Simulation summary

H₄SnNI₃ (R3, #146); r2SCAN meta-GGA; cell volume V (hexagonal axes, 27 atoms) 761.2 Å³
MoZr₂Ge₂ (P4/mbm, #127); SG4; volume of the unit cell 174.5 Å³; number of atoms in the cell 10
SiGe₅C₆ (P31m, #157); GFN1-xTB (tight binding); conventional cell volume (12 atoms) 151.9 Å³
orthorhombic perovskite ZnGeO₃; GGA-PBEsol; conventional cell volume 187.0 Å³; number of atoms in the cell 20
FeLi₂F₄ (P4₁22, #91); PBE+U; unit-cell volume (Z = 4) 310.2 Å³
ThOF₂ (Pnma, #62); r2SCANh; volume of the unit cell (Z = 4) 222.7 Å³
TiZrPb₂O₆ (P4mm, #99); MACE-MPA-0 (machine-learned potential); unit-cell volume 143.1 Å³; number of atoms in the cell 10; volume per atom 14.31 Å³
Re2Co3Zn (P-3m1); SevenNet-0 (machine-learned potential) (remark: doubtful: this method may have relaxed the cell to another structure than the given one); volume of the conventional unit cell (Z = 2) 149.2 Å³
BaCa3S4 (Cmmm); MS-PBEl; conventional cell volume (16 atoms) 422.8 Å³
Mo₄GeC₂Sb (P-6m2, #187); PET-OMAD-S (machine-learned potential); conventional cell volume (Z = 1) 110.5 Å³
InAg₂AsTe₄ (I-4, #82); SevenNet-0+D3(BJ) (machine-learned potential); cell volume 519.9 Å³; number of atoms in the cell 16
Pt₄RuCr (Amm2, #38); PET-OMat-S (machine-learned potential); volume of the conventional unit cell 178.1 Å³; number of formula units Z 2